First-principles data

Formula; Symmetry; Method; Result
MgMnGe; P4/nmm; SevenNet-0 (machine-learned potential); volume of the unit cell (Z = 2) 97.40 Å³
rhombohedral Ga₄NP₂As; R3m; SevenNet-l3i5 (machine-learned potential); volume of the unit cell (hexagonal axes, 24 atoms) 457.6 Å³
Ta2Nb2Co4SiGe3; I-42m; PET-OMat-S (machine-learned potential); "volume of the unit cell 369.2 Å³; number of formula units Z 2; volume per atom 15.38 Å³"
GaF3; R-3c; r²SCAN; "volume of the unit cell (hexagonal axes) 278.4 Å³; number of atoms in the cell 24"
monoclinic PbAl₂GeO₆; C2/c; r²SCAN; "volume of the unit cell 564.0 Å³; number of formula units Z 4"
Mo2Zn9Ga3; P-3m1; r²SCAN; "volume of the unit cell 221.1 Å³; number of formula units Z 1; volume per atom 15.79 Å³"
rhombohedral SrTiN₂; R3̄m; r²SCAN; "volume of the unit cell (hexagonal axes) 152.8 Å³; number of atoms in the cell 12"
tetragonal SrRh₂As₂; I4/mmm; PBEsol; volume of the unit cell (Z = 2) 192.5 Å³
beta-SrCN2; R-3m; PET-MAD-S 1.6 (machine-learned potential); "volume of the unit cell (hexagonal axes, 12 atoms) 208.2 Å³; volume per atom 17.35 Å³"
monoclinic BeHgZnCdS₄; Cm; PET-OMAD-S (machine-learned potential); "volume of the unit cell 325.2 Å³; number of atoms in the cell 16; volume per atom 20.32 Å³"
orthorhombic Ca₂CuNiSi₄; Imm2; r²SCAN; "volume of the unit cell 567.7 Å³; number of formula units Z 4"
triclinic GaB₄AsP₃Sb; P1; PBEsol; "volume of the unit cell 145.5 Å³; number of atoms in the cell 10; volume per atom 14.55 Å³"
monoclinic Sr₂CaH₆; P2₁/c; r²SCAN; "volume of the unit cell 496.8 Å³; number of atoms in the cell 36; volume per atom 13.80 Å³"
trigonal W₂NbCN₂; P3m1; optB86b-vdW; volume of the unit cell (Z = 1) 63.33 Å³
tetragonal BaAu₄ZnIn; I4̄m2; r²SCAN; volume of the unit cell (14 atoms) 297.4 Å³
W3Mo3Ni2; P4mm; LDA; volume of the unit cell (8 atoms) 111.9 Å³
orthorhombic RuNiCu₂; Pmm2; PBE; "volume of the unit cell 49.14 Å³; number of formula units Z 1"
trigonal WTi₂SiC₄; P3m1; r²SCAN; "volume of the unit cell (8 atoms) 98.65 Å³; volume per atom 12.33 Å³"
LiPbBr3; P21/m; optB88-vdW; "volume of the unit cell 320.8 Å³; number of atoms in the cell 10"
TiTa2C2Si; P-3m1; PBEsol; "volume of the unit cell 74.84 Å³; number of formula units Z 1; volume per atom 12.47 Å³"
monoclinic hafnium(IV) oxide; -; PBE; volume of the unit cell (Z = 4) 138.8 Å³
orthorhombic Pb₃SSe₂; Immm; PET-OMAD-S (machine-learned potential); volume of the unit cell (12 atoms) 330.3 Å³
tetragonal Ga₇PSb₆; I4̄m2; HSE06; "volume of the unit cell (Z = 2) 772.5 Å³; volume per atom 27.59 Å³"
monoclinic Pb₆HgZnSe₈; P2/m; PBE; "volume of the unit cell 471.9 Å³; number of formula units Z 1"